Computed values

| formula | space group | case | measured | theory | result |
|---|---|---|---|---|---|
| ordered Ge0.1Si0.9 | I-4 | - | - | PET-OMAD-S (machine-learned potential) | lowest zone-centre optic mode frequency (negative when imaginary) 140.2 cm-1; mean linear thermal expansivity at 300 K 2.043 ×10⁻⁶ K⁻¹; Gruneisen gamma at 300 K 0.314; heat capacity at constant pressure (300 K) 20.41 J/(mol K); entropy (298.15 K) 21.30 J/(mol K) |
| TiPt2S3Se3 | P3m1 | - | - | PBEsol+DMFT | Sommerfeld parameter γ 1.710 mJ/(mol K²) |
| TiTaTe4 | P-3m1 | - | - | PBEsol+DMFT at 600 K with a fixed double counting | spectral weight on magnetic ions normalised to the total at the poorer edge of the DMFT energy gap, assigned 0 if there is no gap or a broad band sets it 0.00 %; electronic heat capacity coefficient by DMFT 10.2 mJ/(mol K²) |
| calcium lanthanum hafnium arsenide CaLa2HfAs4 | P2/m | - | - | r2SCAN+rVV10 | formation energy relative to the convex hull 76 meV/atom; cohesive energy (E_coh) 5.22 eV atom⁻¹; DOS(E_F) 0.12 per eV per atom; band value of the electronic specific heat coefficient 2.24 mJ/(mol K²); density 6.44 g/cm^3; DFT+SOC formation energy -1.525 eV atom⁻¹ |
| TiCu intermetallic | P4mm | - | Cu0.5Ti0.5 (alloy, amorphous): Sommerfeld coefficient 4.24 mJ/(mol K²) (melt-spun ribbon, pulse calorimetry); Ti50Cu50 (amorphous): density 6.25 g/cm³ | r²SCAN | formation energy relative to the convex hull 40 meV/atom; cohesive energy (E_coh) 4.39 eV atom⁻¹; DOS(E_F) 0.62 per eV per atom; band value of the electronic specific heat coefficient 2.90 mJ/(mol K²); density 6.51 g/cm^3 |
| epsilon-Fe2N | P-31m | - | Fe2N (phase not stated): density 7.08 g/cm³ (X-ray density) | r²SCAN | formation energy relative to the convex hull 108 meV/atom; cohesive energy (E_coh) 4.71 eV atom⁻¹; DOS(E_F) 0.47 per eV per atom; band value of the electronic specific heat coefficient 3.33 mJ/(mol K²); density 6.90 g/cm^3 |
| titanium phosphide Ti5P3 | P6_3/mcm | - | density 4.69 g/cm³ (crystal or theoretical maximum density) | r²SCAN | formation energy relative to the convex hull 33 meV/atom; cohesive energy (E_coh) 5.40 eV atom⁻¹; DOS(E_F) 0.87 per eV per atom; band value of the electronic specific heat coefficient 16.40 mJ/(mol K²); density 4.77 g/cm^3 |
| Ni4 Sc1 Sr2 Y1 Zn2 | C222 | on the lattice of Sr2YScPt4Zn2 | - | PBEsol+DMFT | Sommerfeld parameter γ 15.06 mJ/(mol K²) |
| silver vanadium telluride Ag3VTe4 | P-43m | - | - | r²SCAN | lowest zone-centre optic mode frequency (negative when imaginary) 33.94 cm-1; mean linear thermal expansivity at 300 K 13.12 ×10⁻⁶ K⁻¹; Gruneisen gamma at 300 K 0.651; heat capacity at constant pressure (300 K) 193.92 J/(mol K); entropy (298.15 K) 356.24 J/(mol K) |
| YInSn2 intermetallic | P4/mmm | - | - | r²SCAN | formation energy relative to the convex hull 36 meV/atom; cohesive energy (E_coh) 3.72 eV atom⁻¹; DOS(E_F) 0.42 per eV per atom; band value of the electronic specific heat coefficient 4.00 mJ/(mol K²); density 7.19 g/cm^3; DFT+SOC formation energy -0.461 eV atom⁻¹ |
| Sc2RuAg2 | I4/mmm | - | - | r²SCAN | formation energy relative to the convex hull 0.0 meV/atom; cohesive energy (E_coh) 4.47 eV atom⁻¹; DOS(E_F) 0.49 per eV per atom; band value of the electronic specific heat coefficient 5.75 mJ/(mol K²); density 7.62 g/cm^3 |
| thorium tantalum oxide ThTa2O7 | C2/m | - | - | r²SCAN | entropy of lattice vibrations at 50 K 17 J/(mol K); entropy of lattice vibrations at 100 K 56 J/(mol K); entropy of lattice vibrations at 200 K 136 J/(mol K); entropy of lattice vibrations at 298 K 204 J/(mol K); entropy of lattice vibrations at 600 K 352 J/(mol K); entropy of lattice vibrations at 1000 K 473 J/(mol K) |